r²SCAN predicts that Ba₂Zr₅O₉ (P4/mmm, no. 123) has a density of 6.14 g/cm³, an energy above competing phases of 114 meV/atom, a cohesive energy of 6.85 eV/atom and a states at Fermi level of 0.22 per eV per atom.
GGA-PBEsol gives AlB2-type niobium diboride (remark: doubtful) a phonon-limited resistivity at 300 K of 8.6 μΩ cm. In the lab, it shows a resistivity of 12 μΩ cm (298 K, probably sintered sample).
r²SCAN+rVV10 predicts that Ac₃GaN (Pm3̄m, no. 221) has an energy above competing phases of 23 meV/atom and a states at Fermi level of 0.40 per eV per atom.
r²SCAN gives half-Heusler LiAuSb an energy of formation of -0.34 eV/atom.
r²SCAN+rVV10 gives SiO(OH)F (P212121) a density of 2.39 g/cm³, an energy above competing phases of 36 meV/atom and a cohesive energy of 5.28 eV/atom.
r²SCAN, from the optical spectrum predicts that Sc₂B (R3̄m, no. 166) has a plasma energy of the free electrons of 2.98 eV.
GGA-PBE predicts that ZnNiMn₂F₈ (Immm, no. 71) has a density of 4.22 g/cm³, an energy above competing phases of 39 meV/atom and a cohesive energy of 4.08 eV/atom.
PW91 gives WMo₃ (P4/mmm, no. 123) a volume of 15.9 Å³/atom.
r²SCAN+rVV10 predicts that GaBrF (P2₁/c, no. 14) has an energy of formation of -1.68 eV/atom.
the Bethe-Salpeter equation (on r²SCAN's bands) predicts that dipotassium cyanamide (K₂CN₂) (C2/m, no. 12) has a binding energy of the lowest singlet exciton by the Bethe-Salpeter equation of 1.186 eV, a height of the first bright exciton above the lowest singlet of 779 meV and a height of the lowest singlet exciton above the lowest triplet of 767.7 meV.
r²SCAN predicts that alpha-quartz SiO2 (P3221) has a density of 2.63 g/cm³, an energy above competing phases of -390 meV/atom and a cohesive energy of 6.47 eV/atom. In experiments on SiO2 (P3221), the density is 2.66 g/cm³ (quartz, amethyst variety) and the cohesive energy is 6.3861 eV per atom (α-quartz, 0 K).
r²SCAN gives NbTa2C3 (I4/mmm) a lowest optical phonon at the zone centre (negative if imaginary) of 137.2 cm⁻¹.
GGA-PBE gives Ta₄ReOs₃ (Im3̄m, no. 229) a volume of 16.2 Å³/atom.
r²SCAN gives LiSc₃O (Pm3̄m, no. 221) a net moment of 0.21 μB/atom.
HSE gives NaLiTe (P63mc) a calculated band gap of 2.94 eV.
r²SCAN gives PbZnF4 (I41/a) a density of 6.46 g/cm³, an energy above competing phases of 30 meV/atom and a cohesive energy of 3.85 eV/atom.